crystal; space group; theory; magnetic moment [μB per formula unit]
Sc2MoN4; Imma; r2SCAN meta-GGA; 0.00
NaCd2; I4/mmm; r2SCAN meta-GGA; 0.00